Calculated properties

## Ba2SrAlO in P4/mmm
r²SCAN+rVV10 results
intraband plasma frequency: 1.90 eV
root-mean-square Fermi velocity: 3.44 ×10⁵ m/s
product of electrical resistivity ρ and carrier mean free path λ: 48.7 ×10⁻¹⁶ Ω m²
ωp,min: 1.81 eV
maximum plasma frequency: 2.07 eV
resistivity scaling figure of merit ρλ for the best axis: 41.5 ×10⁻¹⁶ Ω m²

## FeCoGe4 in I4/mcm
DFT (r2SCAN) results
intraband plasma frequency: 1.93 eV
root-mean-square Fermi velocity: 2.46 ×10⁵ m/s
product of electrical resistivity ρ and carrier mean free path λ: 35.3 ×10⁻¹⁶ Ω m²

## Y5Pd2In in I4/mcm
DFT (r2SCAN) results
intraband plasma frequency: 2.11 eV
root-mean-square Fermi velocity: 2.17 ×10⁵ m/s
product of electrical resistivity ρ and carrier mean free path λ: 26.5 ×10⁻¹⁶ Ω m²
ωp,min: 2.07 eV
maximum plasma frequency: 2.20 eV
resistivity scaling figure of merit ρλ for the best axis: 25.0 ×10⁻¹⁶ Ω m²

## Fe5Co3 in Cmmm
DFT (r2SCAN) results
intraband plasma frequency: 5.87 eV
root-mean-square Fermi velocity: 7.55 ×10⁵ m/s
product of electrical resistivity ρ and carrier mean free path λ: 14.0 ×10⁻¹⁶ Ω m²
ωp,min: 5.77 eV
maximum plasma frequency: 6.04 eV
resistivity scaling figure of merit ρλ for the best axis: 13.3 ×10⁻¹⁶ Ω m²

## Sc3Ni8In in R3m
DFT (r2SCAN) results
intraband plasma frequency: 2.87 eV
root-mean-square Fermi velocity: 2.27 ×10⁵ m/s
product of electrical resistivity ρ and carrier mean free path λ: 14.3 ×10⁻¹⁶ Ω m²
ωp,min: 2.59 eV
maximum plasma frequency: 3.00 eV
resistivity scaling figure of merit ρλ for the best axis: 13.1 ×10⁻¹⁶ Ω m²

## Sr2AgGa in P4/mmm
DFT (r2SCAN) results
intraband plasma frequency: 4.35 eV
root-mean-square Fermi velocity: 5.52 ×10⁵ m/s
product of electrical resistivity ρ and carrier mean free path λ: 15.6 ×10⁻¹⁶ Ω m²
ωp,min: 4.11 eV
maximum plasma frequency: 4.47 eV
resistivity scaling figure of merit ρλ for the best axis: 14.8 ×10⁻¹⁶ Ω m²

## CsTlAgTe2 in C2/m
r²SCAN+rVV10 results
intraband plasma frequency: 2.27 eV
root-mean-square Fermi velocity: 7.31 ×10⁵ m/s
product of electrical resistivity ρ and carrier mean free path λ: 70.3 ×10⁻¹⁶ Ω m²
ωp,min: 0.21 eV
maximum plasma frequency: 3.90 eV
resistivity scaling figure of merit ρλ for the best axis: 23.9 ×10⁻¹⁶ Ω m²

## Y2MgAu4Zn3 in P-4m2
DFT (r2SCAN) results
intraband plasma frequency: 5.48 eV
root-mean-square Fermi velocity: 7.03 ×10⁵ m/s
product of electrical resistivity ρ and carrier mean free path λ: 11.9 ×10⁻¹⁶ Ω m²
ωp,min: 4.30 eV
maximum plasma frequency: 5.99 eV
resistivity scaling figure of merit ρλ for the best axis: 10.1 ×10⁻¹⁶ Ω m²

## CrPd8Au2 in C2/m
DFT (r2SCAN) results
intraband plasma frequency: 4.03 eV
root-mean-square Fermi velocity: 2.92 ×10⁵ m/s
product of electrical resistivity ρ and carrier mean free path λ: 12.0 ×10⁻¹⁶ Ω m²
ωp,min: 3.90 eV
maximum plasma frequency: 4.12 eV
resistivity scaling figure of merit ρλ for the best axis: 10.7 ×10⁻¹⁶ Ω m²

## Y2Cu4Zn5 in Immm
DFT (r2SCAN) results
intraband plasma frequency: 4.09 eV
root-mean-square Fermi velocity: 4.98 ×10⁵ m/s
product of electrical resistivity ρ and carrier mean free path λ: 15.6 ×10⁻¹⁶ Ω m²
ωp,min: 3.56 eV
maximum plasma frequency: 4.55 eV
resistivity scaling figure of merit ρλ for the best axis: 13.3 ×10⁻¹⁶ Ω m²

## Ca4Rh8P7 in P21/m
DFT (r2SCAN) results
intraband plasma frequency: 2.29 eV
root-mean-square Fermi velocity: 2.71 ×10⁵ m/s
product of electrical resistivity ρ and carrier mean free path λ: 27.5 ×10⁻¹⁶ Ω m²
ωp,min: 1.42 eV
maximum plasma frequency: 3.18 eV
resistivity scaling figure of merit ρλ for the best axis: 15.5 ×10⁻¹⁶ Ω m²

## Sc6MgPd5 in Immm
DFT (r2SCAN) results
intraband plasma frequency: 4.18 eV
root-mean-square Fermi velocity: 4.24 ×10⁵ m/s
product of electrical resistivity ρ and carrier mean free path λ: 12.9 ×10⁻¹⁶ Ω m²
ωp,min: 3.40 eV
maximum plasma frequency: 4.64 eV
resistivity scaling figure of merit ρλ for the best axis: 10.6 ×10⁻¹⁶ Ω m²

## Ta4Nb3Cr in P4/mmm
DFT (r2SCAN) results
intraband plasma frequency: 6.48 eV
root-mean-square Fermi velocity: 4.84 ×10⁵ m/s
product of electrical resistivity ρ and carrier mean free path λ: 6.00 ×10⁻¹⁶ Ω m²
ωp,min: 3.96 eV
maximum plasma frequency: 7.42 eV
resistivity scaling figure of merit ρλ for the best axis: 4.56 ×10⁻¹⁶ Ω m²

## Hf5ZrRu4 in P4/mmm
DFT (r2SCAN) results
intraband plasma frequency: 3.48 eV
root-mean-square Fermi velocity: 4.80 ×10⁵ m/s
product of electrical resistivity ρ and carrier mean free path λ: 21.5 ×10⁻¹⁶ Ω m²
ωp,min: 2.36 eV
maximum plasma frequency: 3.92 eV
resistivity scaling figure of merit ρλ for the best axis: 17.1 ×10⁻¹⁶ Ω m²

## Ba2IrPdZn6 in Fm-3m
DFT (r2SCAN) results
intraband plasma frequency: 3.56 eV
root-mean-square Fermi velocity: 7.12 ×10⁵ m/s
product of electrical resistivity ρ and carrier mean free path λ: 30.3 ×10⁻¹⁶ Ω m²

## Fe2Co in I4/mmm
DFT (r2SCAN) results
intraband plasma frequency: 6.65 eV
root-mean-square Fermi velocity: 8.15 ×10⁵ m/s
product of electrical resistivity ρ and carrier mean free path λ: 10.4 ×10⁻¹⁶ Ω m²
ωp,min: 6.62 eV
maximum plasma frequency: 6.66 eV
resistivity scaling figure of merit ρλ for the best axis: 9.90 ×10⁻¹⁶ Ω m²

## YCuGe2 in P21/m
DFT (r2SCAN) results
intraband plasma frequency: 2.52 eV
root-mean-square Fermi velocity: 5.73 ×10⁵ m/s
product of electrical resistivity ρ and carrier mean free path λ: 48.0 ×10⁻¹⁶ Ω m²
ωp,min: 2.03 eV
maximum plasma frequency: 2.73 eV
resistivity scaling figure of merit ρλ for the best axis: 39.2 ×10⁻¹⁶ Ω m²

## CrCoP2 in Pmc21
DFT (r2SCAN) results
intraband plasma frequency: 1.98 eV
root-mean-square Fermi velocity: 2.23 ×10⁵ m/s
product of electrical resistivity ρ and carrier mean free path λ: 30.6 ×10⁻¹⁶ Ω m²
ωp,min: 1.53 eV
maximum plasma frequency: 2.51 eV
resistivity scaling figure of merit ρλ for the best axis: 21.1 ×10⁻¹⁶ Ω m²

## CaMg9Pd3 in C2/m
DFT (r2SCAN) results
intraband plasma frequency: 4.87 eV
root-mean-square Fermi velocity: 6.76 ×10⁵ m/s
product of electrical resistivity ρ and carrier mean free path λ: 15.2 ×10⁻¹⁶ Ω m²
ωp,min: 4.16 eV
maximum plasma frequency: 5.52 eV
resistivity scaling figure of merit ρλ for the best axis: 12.6 ×10⁻¹⁶ Ω m²

## TaRhPd in Cmcm
DFT (r2SCAN) results
intraband plasma frequency: 3.36 eV
root-mean-square Fermi velocity: 4.93 ×10⁵ m/s
product of electrical resistivity ρ and carrier mean free path λ: 23.0 ×10⁻¹⁶ Ω m²
ωp,min: 1.58 eV
maximum plasma frequency: 4.52 eV
resistivity scaling figure of merit ρλ for the best axis: 12.2 ×10⁻¹⁶ Ω m²

## MgIr8 in I4/mmm
DFT (r2SCAN) results
intraband plasma frequency: 3.86 eV
root-mean-square Fermi velocity: 3.12 ×10⁵ m/s
product of electrical resistivity ρ and carrier mean free path λ: 11.4 ×10⁻¹⁶ Ω m²
ωp,min: 3.16 eV
maximum plasma frequency: 4.98 eV
resistivity scaling figure of merit ρλ for the best axis: 7.41 ×10⁻¹⁶ Ω m²

## SrPt2AlSi in P4/nmm
DFT (r2SCAN) results
intraband plasma frequency: 4.91 eV
root-mean-square Fermi velocity: 5.56 ×10⁵ m/s
product of electrical resistivity ρ and carrier mean free path λ: 11.9 ×10⁻¹⁶ Ω m²
ωp,min: 3.81 eV
maximum plasma frequency: 5.37 eV
resistivity scaling figure of merit ρλ for the best axis: 9.82 ×10⁻¹⁶ Ω m²

## SrIr2Sn2 in P4/nmm
DFT (r2SCAN) results
intraband plasma frequency: 3.60 eV
root-mean-square Fermi velocity: 4.94 ×10⁵ m/s
product of electrical resistivity ρ and carrier mean free path λ: 19.9 ×10⁻¹⁶ Ω m²
ωp,min: 1.98 eV
maximum plasma frequency: 4.18 eV
resistivity scaling figure of merit ρλ for the best axis: 14.8 ×10⁻¹⁶ Ω m²

## Y6Au5 in Immm
DFT (r2SCAN) results
intraband plasma frequency: 3.16 eV
root-mean-square Fermi velocity: 3.83 ×10⁵ m/s
product of electrical resistivity ρ and carrier mean free path λ: 20.4 ×10⁻¹⁶ Ω m²
ωp,min: 2.41 eV
maximum plasma frequency: 3.66 eV
resistivity scaling figure of merit ρλ for the best axis: 15.7 ×10⁻¹⁶ Ω m²

## LaAuTe in P4/nmm
r²SCAN+rVV10 results
intraband plasma frequency: 0.52 eV
root-mean-square Fermi velocity: 2.83 ×10⁵ m/s
product of electrical resistivity ρ and carrier mean free path λ: 568 ×10⁻¹⁶ Ω m²
ωp,min: 0.32 eV
maximum plasma frequency: 0.60 eV
resistivity scaling figure of merit ρλ for the best axis: 471 ×10⁻¹⁶ Ω m²

## Zr2Fe3Cu in P63/mmc
DFT (r2SCAN) results
intraband plasma frequency: 2.20 eV
root-mean-square Fermi velocity: 2.01 ×10⁵ m/s
product of electrical resistivity ρ and carrier mean free path λ: 22.7 ×10⁻¹⁶ Ω m²
ωp,min: 2.16 eV
maximum plasma frequency: 2.23 eV
resistivity scaling figure of merit ρλ for the best axis: 19.1 ×10⁻¹⁶ Ω m²

## Sc5InGa4 in P4/mmm
DFT (r2SCAN) results
intraband plasma frequency: 3.04 eV
root-mean-square Fermi velocity: 4.29 ×10⁵ m/s
product of electrical resistivity ρ and carrier mean free path λ: 28.2 ×10⁻¹⁶ Ω m²
ωp,min: 2.01 eV
maximum plasma frequency: 3.44 eV
resistivity scaling figure of merit ρλ for the best axis: 22.3 ×10⁻¹⁶ Ω m²

## Ni2SnGe in P-6m2
DFT (r2SCAN) results
intraband plasma frequency: 6.90 eV
root-mean-square Fermi velocity: 7.73 ×10⁵ m/s
product of electrical resistivity ρ and carrier mean free path λ: 8.39 ×10⁻¹⁶ Ω m²
ωp,min: 4.86 eV
maximum plasma frequency: 7.72 eV
resistivity scaling figure of merit ρλ for the best axis: 6.77 ×10⁻¹⁶ Ω m²

## Sr2SnGe2 in Cmmm
DFT (r2SCAN) results
intraband plasma frequency: 4.01 eV
root-mean-square Fermi velocity: 7.74 ×10⁵ m/s
product of electrical resistivity ρ and carrier mean free path λ: 25.1 ×10⁻¹⁶ Ω m²
ωp,min: 3.50 eV
maximum plasma frequency: 4.52 eV
resistivity scaling figure of merit ρλ for the best axis: 20.4 ×10⁻¹⁶ Ω m²

## Cu5Zn4 in I4/mmm
DFT (r2SCAN) results
intraband plasma frequency: 9.28 eV
root-mean-square Fermi velocity: 12.5 ×10⁵ m/s
product of electrical resistivity ρ and carrier mean free path λ: 7.28 ×10⁻¹⁶ Ω m²
ωp,min: 9.22 eV
maximum plasma frequency: 9.32 eV
resistivity scaling figure of merit ρλ for the best axis: 7.28 ×10⁻¹⁶ Ω m²

## YZrRu2 in P4/mmm
DFT (r2SCAN) results
intraband plasma frequency: 5.73 eV
root-mean-square Fermi velocity: 7.75 ×10⁵ m/s
product of electrical resistivity ρ and carrier mean free path λ: 12.0 ×10⁻¹⁶ Ω m²
ωp,min: 5.47 eV
maximum plasma frequency: 5.85 eV
resistivity scaling figure of merit ρλ for the best axis: 11.5 ×10⁻¹⁶ Ω m²

## Ta2Te in P4/nmm
r²SCAN+rVV10 results
intraband plasma frequency: 2.38 eV
root-mean-square Fermi velocity: 2.32 ×10⁵ m/s
product of electrical resistivity ρ and carrier mean free path λ: 23.7 ×10⁻¹⁶ Ω m²
ωp,min: 1.68 eV
maximum plasma frequency: 2.66 eV
resistivity scaling figure of merit ρλ for the best axis: 20.1 ×10⁻¹⁶ Ω m²